{"formula": "Ba2Pd2Zn", "sg": "Immm, No. 71", "xc": "DFT-r2SCAN", "mean formation energy of a set of vacancies [eV]": 0.78}
{"formula": "AlCu3Si2Tb3", "sg": "Cmc21, No. 36", "xc": "DFT-r2SCAN", "mean formation energy of a set of vacancies [eV]": 2.04}
{"formula": "AuFe3Sc2", "sg": "R-3m, No. 166", "xc": "DFT-r2SCAN", "mean formation energy of a set of vacancies [eV]": 1.87}
{"formula": "GePd5", "sg": "C2/m, No. 12", "xc": "DFT-r2SCAN", "mean formation energy of a set of vacancies [eV]": 1.13}